Ag6Se2F [C2/m] by r2SCAN → R at λ = 450 nm 37 %, R at λ = 550 nm 36 %, R at λ = 633 nm 37 %, R at λ = 650 nm 37 %